ordered Mg0.4Cd0.6Se (I-4m2) / r2SCAN+rVV10 shifted to the HSE06 gap / theoretical absorption edge offset above Eg: 0.04 eV / direct-transition absorption onset at α = 10 × 10⁴ cm⁻¹: 3.50 eV / direct contribution to the absorption coefficient at 589 nm: 0.00 per μm / photovoltaic efficiency limit of a 0.5 μm film from direct optical transitions: 16.2 %
ordered Cs1.5Na0.5Te (Ibam) / r2SCAN+rVV10 shifted to the HSE06 gap / theoretical absorption edge offset above Eg: 0.24 eV / direct-transition absorption onset at α = 10 × 10⁴ cm⁻¹: 3.54 eV / direct contribution to the absorption coefficient at 589 nm: 0.00 per μm / photovoltaic efficiency limit of a 0.5 μm film from direct optical transitions: 5.6 %
Ba2YCu3O6F (Pmmm) / r2SCAN shifted to the HSE06 gap / theoretical absorption edge offset above Eg: 0.44 eV / direct-transition absorption onset at α = 10 × 10⁴ cm⁻¹: 3.12 eV / direct contribution to the absorption coefficient at 589 nm: 0.00 per μm / photovoltaic efficiency limit of a 0.5 μm film from direct optical transitions: 5.1 %
MoO2Br2 (Pmm2) / r2SCAN+rVV10 shifted to the HSE06 gap / theoretical absorption edge offset above Eg: 0.07 eV / direct-transition absorption onset at α = 10 × 10⁴ cm⁻¹: 1.58 eV / photovoltaic efficiency limit of a 0.5 μm film from direct optical transitions: 29.7 %
HoAgSe2 (I41md) / r2SCAN shifted to the HSE06 gap (remark: 4f levels left out) / theoretical absorption edge offset above Eg: 1.19 eV / direct-transition absorption onset at α = 10 × 10⁴ cm⁻¹: 3.16 eV / direct contribution to the absorption coefficient at 589 nm: 0.00 per μm / photovoltaic efficiency limit of a 0.5 μm film from direct optical transitions: 4.6 %
CsGe2VBr8 (P-3) / r2SCAN+U+rVV10 shifted to the HSE06 gap / theoretical absorption edge offset above Eg: 0.02 eV / direct-transition absorption onset at α = 10 × 10⁴ cm⁻¹: 4.20 eV / direct contribution to the absorption coefficient at 589 nm: 0.00 per μm / photovoltaic efficiency limit of a 0.5 μm film from direct optical transitions: 14.7 %
InGa3N4 (P3m1) / r2SCAN shifted to the HSE06 gap / theoretical absorption edge offset above Eg: 0.05 eV / direct-transition absorption onset at α = 10 × 10⁴ cm⁻¹: 3.29 eV / direct contribution to the absorption coefficient at 589 nm: 2.2 per μm / photovoltaic efficiency limit of a 0.5 μm film from direct optical transitions: 23.1 %
BaCo2Sn2O7 (C2/m) / r2SCAN+U shifted to the HSE06 gap / theoretical absorption edge offset above Eg: 0.99 eV / direct-transition absorption onset at α = 10 × 10⁴ cm⁻¹: 4.31 eV / direct contribution to the absorption coefficient at 589 nm: 0.00 per μm / photovoltaic efficiency limit of a 0.5 μm film from direct optical transitions: 3.1 %
PaPu2O8 (P1) / r2SCAN shifted to the HSE06 gap / theoretical absorption edge offset above Eg: 0.15 eV / direct-transition absorption onset at α = 10 × 10⁴ cm⁻¹: 3.67 eV / direct contribution to the absorption coefficient at 589 nm: 0.00 per μm / photovoltaic efficiency limit of a 0.5 μm film from direct optical transitions: 11.7 %
Na3ScPu2S6 (C2/m) / r2SCAN shifted to the HSE06 gap / theoretical absorption edge offset above Eg: 0.05 eV / direct-transition absorption onset at α = 10 × 10⁴ cm⁻¹: 3.15 eV / direct contribution to the absorption coefficient at 589 nm: 0.00 per μm / photovoltaic efficiency limit of a 0.5 μm film from direct optical transitions: 11.8 %
MnFe2I6Br2 (P-3) / r2SCAN+U+rVV10 shifted to the HSE06 gap / theoretical absorption edge offset above Eg: 0.15 eV / direct-transition absorption onset at α = 10 × 10⁴ cm⁻¹: 2.18 eV / direct contribution to the absorption coefficient at 589 nm: 0.00 per μm / photovoltaic efficiency limit of a 0.5 μm film from direct optical transitions: 18.3 %
SrAgScS3 (P2_1/m) / r2SCAN shifted to the HSE06 gap / theoretical absorption edge offset above Eg: 0.82 eV / direct-transition absorption onset at α = 10 × 10⁴ cm⁻¹: 3.33 eV / direct contribution to the absorption coefficient at 589 nm: 0.34 per μm / photovoltaic efficiency limit of a 0.5 μm film from direct optical transitions: 10.9 %